Calculated properties

According to r²SCAN-L, NpBr3 in P63/m has a unit cell volume (Z = 2) of 241.5 Å³.
At the LDA level, La$_{2}$ScTa in Pmm2, #25 shows a volume of the conventional unit cell of 98.12 Å³ and a number of atoms in the cell of 4.
At the HISS level, L12 NbRh$_{3}$ shows a cell volume of 56.35 Å³ and a number of atoms in the cell of 4.
According to MACE-MPA-0 (machine-learned potential), BaCuSnO$_{4}$ in I4mm, #107 has a unit cell volume of 196.4 Å³, a number of formula units Z of 2 and a volume per atom of 14.03 Å³.
At the r²SCAN+SOC level, Cu$_{8}$SiGe in P4/m, #83 shows a unit cell volume of 118.5 Å³ and a number of formula units Z of 1.
According to r²SCAN+SOC, YSc$_{3}$Ga$_{2}$N$_{6}$ in P2/m, #10 has a unit cell volume of 137.0 Å³ and a number of formula units Z of 1.
At the PET-OMAD-S (machine-learned potential) level, L12 Pt$_{3}$Sn shows a volume of the unit cell (Z = 1) of 64.17 Å³ and a volume per atom of 16.04 Å³.
According to r²SCAN+rVV10, Ca$_{2}$CoIr in R3m, #160 has a conventional cell volume (hexagonal axes, 12 atoms) of 317.6 Å³.
According to r²SCAN, La2Zn3Ge6 in Cmcm has a unit cell volume of 895.4 Å³ and a number of formula units Z of 4.
According to HSE06, ScNbO$_{4}$ in Pnc2, #30 has a cell volume V (Z = 2) of 139.3 Å³ and a volume per atom of 11.61 Å³.
According to PBEsol, Ta$_{3}$VC$_{2}$P$_{2}$ in P$\bar{3}$m1, #164 has a unit cell volume of 202.3 Å³ and a number of formula units Z of 2.
According to r²SCAN, Mg3Ir5B2 in Pbam has a volume of the conventional unit cell of 265.6 Å³ and a number of atoms in the cell of 20.
According to RPBE, alpha-WSi$_{2}$ has a volume of the unit cell of 83.04 Å³ and a number of formula units Z of 2.
At the PBEsol level, Ru$_{3}$Rh in Pm$\bar{3}$m, #221 shows a cell volume of 53.52 Å³, a number of atoms in the cell of 4 and a volume per atom of 13.38 Å³.
According to r²SCAN, YSc$_{3}$In$_{2}$N$_{6}$ in Amm2, #38 has a unit-cell volume (Z = 2) of 299.3 Å³.
At the PET-OMat-S (machine-learned potential) level, ZrIrCuAl in P-43m shows a cell volume V (Z = 4) of 254.0 Å³ and a volume per atom of 15.87 Å³.